DFT results

epsilon-OTi by DFT (r2SCAN) → formation energy relative to the convex hull 0.0 meV per atom, cohesive energy of the solid 6.57 eV atom⁻¹, electronic density of states at the Fermi level N(E_F) 0.09 per eV per atom, bare Sommerfeld coefficient 0.44 mJ/(mol K²), theoretical density 5.17 g/cm^3; vs experimental value: OTi (phase not stated): cohesive energy 1238.8 kJ/mol, or 6.4197 eV per atom (atomisation enthalpy at 298 K), density 4.95 g/cm³ (298 K)
half-Heusler BiLaPt (space group F-43m, cubic) by r²SCAN+rVV10 → formation energy relative to the convex hull 0.0 meV per atom, cohesive energy of the solid 5.45 eV atom⁻¹, electronic density of states at the Fermi level N(E_F) 0.005 per eV per atom, bare Sommerfeld coefficient 0.033 mJ/(mol K²), theoretical density 10.96 g/cm^3, formation energy with SOC -1.095 eV atom⁻¹
AgIn3P2Te2 (space group P-4m2, tetragonal) by r²SCAN+rVV10 → 50 K vibrational entropy 62.4 J/(mol K), 100 K vibrational entropy 136.8 J/(mol K), 200 K vibrational entropy 245.6 J/(mol K), 298 K vibrational entropy 318.4 J/(mol K), 600 K vibrational entropy 453.6 J/(mol K), 1000 K vibrational entropy 554.4 J/(mol K)
HfP2 (space group P4/nmm, tetragonal) by DFT (r2SCAN) → formation energy relative to the convex hull 39 meV per atom, cohesive energy of the solid 5.36 eV atom⁻¹, electronic density of states at the Fermi level N(E_F) 0.33 per eV per atom, bare Sommerfeld coefficient 2.37 mJ/(mol K²), theoretical density 8.09 g/cm^3, formation energy with SOC -0.976 eV atom⁻¹; vs experimental value: HfP2 (Pnma): density 8.165 g/cm³ (X-ray)
BeNi2Si (space group P21, monoclinic) by r²SCAN, harmonic, at constant volume → harmonic heat capacity C_V at 298 K (r2SCAN) 82.4 J/(mol K)
NiSiTa (space group R-3m, rhombohedral), (10-11) surface, t_film = 6.6 Å by PBEsol+DMFT → electronic specific-heat coefficient γ 9.930 mJ/(mol K²)
Fe3Ni (space group P4/mmm, tetragonal) by DFT (r2SCAN) → formation energy relative to the convex hull 27 meV per atom, cohesive energy of the solid 4.70 eV atom⁻¹, electronic density of states at the Fermi level N(E_F) 0.78 per eV per atom, bare Sommerfeld coefficient 7.32 mJ/(mol K²), theoretical density 8.10 g/cm^3
hexagonal BRh by DFT (r2SCAN) → lowest zone-center optical phonon frequency (negative if imaginary) 211.5 cm^-1, direction-averaged CLTE at 300 K 7.633 ppm/°C, heat-capacity-weighted average of the mode Grüneisen parameters at 300 K 2.041, heat capacity at constant pressure (300 K) 40.34 J/(mol K), 298.15 K entropy 39.86 J/(mol K)
CoFeLa2N2Sn2 (space group P-4m2, tetragonal) by PBEsol+DMFT → electronic specific-heat coefficient γ 30.312 mJ/(mol K²)
HfMg2N6Nb3 (space group C2/m, monoclinic) by DFT (r2SCAN) → formation energy relative to the convex hull 86 meV per atom, cohesive energy of the solid 6.21 eV atom⁻¹, electronic density of states at the Fermi level N(E_F) 0.28 per eV per atom, bare Sommerfeld coefficient 8.0 mJ/(mol K²), theoretical density 7.67 g/cm^3, formation energy with SOC -1.393 eV atom⁻¹
Bi2La6Sb3Se (space group C2/m, monoclinic) by r²SCAN+rVV10 → formation energy relative to the convex hull 8 meV per atom, cohesive energy of the solid 5.04 eV atom⁻¹, electronic density of states at the Fermi level N(E_F) 0.23 per eV per atom, bare Sommerfeld coefficient 6.5 mJ/(mol K²), theoretical density 6.86 g/cm^3, formation energy with SOC -1.573 eV atom⁻¹
AgBa2Ga3In4 (space group P-4m2, tetragonal) by DFT (r2SCAN) → formation energy relative to the convex hull 28 meV per atom, cohesive energy of the solid 2.97 eV atom⁻¹, electronic density of states at the Fermi level N(E_F) 0.30 per eV per atom, bare Sommerfeld coefficient 7.1 mJ/(mol K²), theoretical density 6.62 g/cm^3
AlTi (space group R-3m, rhombohedral) by PBEsol+DMFT → electronic specific-heat coefficient γ 7.124 mJ/(mol K²)
AsAuSb2 (space group Cm, monoclinic) by DFT (r2SCAN) → formation energy relative to the convex hull 49 meV per atom, cohesive energy of the solid 2.84 eV atom⁻¹, electronic density of states at the Fermi level N(E_F) 0.34 per eV per atom, bare Sommerfeld coefficient 3.24 mJ/(mol K²), theoretical density 8.89 g/cm^3, formation energy with SOC 0.001 eV atom⁻¹
CuFe3 (space group Pmm2, orthorhombic) by PBEsol+DMFT → electronic specific-heat coefficient γ 82.20 mJ/(mol K²)
ordered MgS0.5Te0.5 (space group R3m, rhombohedral) by DFT (PBEsol) → lowest zone-center optical phonon frequency (negative if imaginary) 57.29 cm^-1, direction-averaged CLTE at 300 K 5.919 ppm/°C, heat-capacity-weighted average of the mode Grüneisen parameters at 300 K 0.567, heat capacity at constant pressure (300 K) 45.86 J/(mol K), 298.15 K entropy 64.60 J/(mol K)
LaSc2N3 (space group P21/m) by PET-MAD, harmonic, at constant volume, on a structure that the potential relaxed and DFT didn't → harmonic phonon heat capacity at 298 K calculated with a machine-learned potential 118.8 J/(mol K)
Ba3Pt4Zn4 (space group I-43m, cubic) by DFT (r2SCAN) → formation energy relative to the convex hull 36 meV per atom, cohesive energy of the solid 3.86 eV atom⁻¹, electronic density of states at the Fermi level N(E_F) 0.29 per eV per atom, bare Sommerfeld coefficient 7.5 mJ/(mol K²), theoretical density 9.59 g/cm^3, formation energy with SOC -0.657 eV atom⁻¹
Au6Cu2Ti3Zr (space group I4mm, tetragonal) by PBEsol+DMFT → electronic specific-heat coefficient γ 32.28 mJ/(mol K²)
Sc4CS3 (space group Cmmm) by DFT (r2SCAN) → formation energy relative to the convex hull 9 meV per atom, cohesive energy of the solid 5.93 eV atom⁻¹, electronic density of states at the Fermi level N(E_F) 0.31 per eV per atom, bare Sommerfeld coefficient 5.92 mJ/(mol K²), theoretical density 3.62 g/cm^3
Al2FePdPt2Ti2 (space group P-4m2, tetragonal) by DFT (r2SCAN) → formation energy relative to the convex hull 0.0 meV per atom, cohesive energy of the solid 5.45 eV atom⁻¹, electronic density of states at the Fermi level N(E_F) 0.49 per eV per atom, bare Sommerfeld coefficient 9.28 mJ/(mol K²), theoretical density 10.05 g/cm^3, formation energy with SOC -0.856 eV atom⁻¹
CoNi2Pt2 (space group I4mm, tetragonal) by PBEsol+DMFT → electronic specific-heat coefficient γ 71.95 mJ/(mol K²)
CaIrSi (space group Pnma, orthorhombic) by DFT (r2SCAN) → formation energy relative to the convex hull 61 meV per atom, cohesive energy of the solid 5.47 eV atom⁻¹, electronic density of states at the Fermi level N(E_F) 0.42 per eV per atom, bare Sommerfeld coefficient 2.97 mJ/(mol K²), theoretical density 8.10 g/cm^3, formation energy with SOC -0.837 eV atom⁻¹
AuP2Se3Y6 (space group C2/m, monoclinic) by DFT (r2SCAN) → formation energy relative to the convex hull 41 meV per atom, cohesive energy of the solid 5.37 eV atom⁻¹, electronic density of states at the Fermi level N(E_F) 0.49 per eV per atom, bare Sommerfeld coefficient 13.8 mJ/(mol K²), theoretical density 5.93 g/cm^3, formation energy with SOC -1.838 eV atom⁻¹
AuNiZn4 (space group P4/mmm, tetragonal), at the lattice parameters of Pt4NiAu by PBEsol+DMFT → electronic specific-heat coefficient γ 5.424 mJ/(mol K²)
Bi2O6RuSc (space group P4/mmm, tetragonal), at the lattice parameters of Bi2RuFeO6 by PBEsol+DMFT → electronic specific-heat coefficient γ 23.31 mJ/(mol K²)
FeRu3Sc2 (space group R-3m, rhombohedral) by DFT (r2SCAN) → formation energy relative to the convex hull 24 meV per atom, cohesive energy of the solid 5.63 eV atom⁻¹, electronic density of states at the Fermi level N(E_F) 0.69 per eV per atom, bare Sommerfeld coefficient 9.78 mJ/(mol K²), theoretical density 7.87 g/cm^3
β-Ge2Mo by PBEsol+DMFT → electronic specific-heat coefficient γ 1.299 mJ/(mol K²)
HfN2V2W (space group P4mm, tetragonal) by PBEsol+DMFT → electronic specific-heat coefficient γ 10.212 mJ/(mol K²)
Ni3Sn with Pb on 3 of 6 Sn sites by DFT (r2SCAN) (remark: it fails the test of stability) → relative volume change upon formation from the pure elements -15.1 %, heat of formation (ΔH_form) 0.00912 eV/atom, decomposition energy (compound minus competing phases) 0.092 eV/atom
Ru2Y2Zn (space group C2/c, monoclinic) by DFT (r2SCAN) → formation energy relative to the convex hull 43 meV per atom, cohesive energy of the solid 4.79 eV atom⁻¹, electronic density of states at the Fermi level N(E_F) 0.62 per eV per atom, bare Sommerfeld coefficient 7.35 mJ/(mol K²), theoretical density 7.39 g/cm^3
CaIr9Y2 (space group R-3m, rhombohedral) by DFT (r2SCAN) → formation energy relative to the convex hull 34 meV per atom, cohesive energy of the solid 6.75 eV atom⁻¹, electronic density of states at the Fermi level N(E_F) 0.87 per eV per atom, bare Sommerfeld coefficient 24.5 mJ/(mol K²), theoretical density 15.34 g/cm^3, formation energy with SOC -0.556 eV atom⁻¹